Simulation summary

Sr2Pd4CuAs3 (P-4m2) | r²SCAN | hull distance: 46 meV per atom | crystal binding energy relative to isolated atoms: 4.00 eV per atom | total DOS at the Fermi energy: 0.48 per eV per atom | bare Sommerfeld coefficient: 11.2 mJ/(mol K²) | ρ_calc: 7.61 g/cm³
rhombohedral Ta₂CrAl₃ (R3̄m) | r²SCAN | hull distance: 28 meV per atom | crystal binding energy relative to isolated atoms: 5.30 eV per atom | total DOS at the Fermi energy: 0.50 per eV per atom | bare Sommerfeld coefficient: 7.02 mJ/(mol K²) | ρ_calc: 8.87 g/cm³ | formation energy with SOC: -0.271 eV per atom
LaCuGe2 (Cmcm) | r²SCAN | hull distance: 0.0 meV per atom | crystal binding energy relative to isolated atoms: 4.57 eV per atom | total DOS at the Fermi energy: 0.27 per eV per atom | bare Sommerfeld coefficient: 2.56 mJ/(mol K²) | ρ_calc: 7.17 g/cm³
tetragonal Ca₄ZnAl (P4/mmm) | r²SCAN | hull distance: 33 meV per atom | crystal binding energy relative to isolated atoms: 2.40 eV per atom | total DOS at the Fermi energy: 0.75 per eV per atom | bare Sommerfeld coefficient: 10.56 mJ/(mol K²) | ρ_calc: 2.27 g/cm³
monoclinic TiTa₂Nb₂ (C2/m) | r²SCAN | hull distance: 29 meV per atom | crystal binding energy relative to isolated atoms: 6.67 eV per atom | total DOS at the Fermi energy: 1.55 per eV per atom | bare Sommerfeld coefficient: 18.20 mJ/(mol K²) | ρ_calc: 11.09 g/cm³ | formation energy with SOC: 0.020 eV per atom
CuIr5S8 (F-43m) | r²SCAN | hull distance: 77 meV per atom | crystal binding energy relative to isolated atoms: 4.92 eV per atom | total DOS at the Fermi energy: 0.40 per eV per atom | bare Sommerfeld coefficient: 13.3 mJ/(mol K²) | ρ_calc: 8.87 g/cm³ | formation energy with SOC: -0.412 eV per atom
Ag3AmSe3 (R-3) | r²SCAN | hull distance: 6 meV per atom | crystal binding energy relative to isolated atoms: 3.38 eV per atom | total DOS at the Fermi energy: 0.45 per eV per atom | bare Sommerfeld coefficient: 7.35 mJ/(mol K²) | ρ_calc: 7.84 g/cm³ | formation energy with SOC: -0.750 eV per atom
Mg3Zn2Ga (P4/mmm) | r²SCAN | hull distance: 77 meV per atom | crystal binding energy relative to isolated atoms: 1.90 eV per atom | total DOS at the Fermi energy: 0.30 per eV per atom | bare Sommerfeld coefficient: 4.20 mJ/(mol K²) | ρ_calc: 4.25 g/cm³
tetragonal Ti₂VGe (P4/mmm) | r²SCAN | hull distance: 117 meV per atom | crystal binding energy relative to isolated atoms: 4.87 eV per atom | total DOS at the Fermi energy: 0.59 per eV per atom | bare Sommerfeld coefficient: 5.60 mJ/(mol K²) | ρ_calc: 5.87 g/cm³
hexagonal SrIrGa (P6̄m2) | r²SCAN | hull distance: 58 meV per atom | crystal binding energy relative to isolated atoms: 4.47 eV per atom | total DOS at the Fermi energy: 0.39 per eV per atom | bare Sommerfeld coefficient: 2.76 mJ/(mol K²) | ρ_calc: 8.17 g/cm³ | formation energy with SOC: -0.526 eV per atom
rhombohedral K₂BaZn₃F₁₂ (R3̄m) | r²SCAN | hull distance: 32 meV per atom | crystal binding energy relative to isolated atoms: 3.74 eV per atom | total DOS at the Fermi energy: 0.20 per eV per atom | bare Sommerfeld coefficient: 8.6 mJ/(mol K²) | ρ_calc: 3.91 g/cm³
beta-CaCu | r²SCAN | hull distance: 0.0 meV per atom | crystal binding energy relative to isolated atoms: 3.10 eV per atom | total DOS at the Fermi energy: 0.48 per eV per atom | bare Sommerfeld coefficient: 2.24 mJ/(mol K²) | ρ_calc: 3.65 g/cm³ [lab value: CaCu (α, Pnma): density 3.52 g/cm³ (X-ray diffraction)]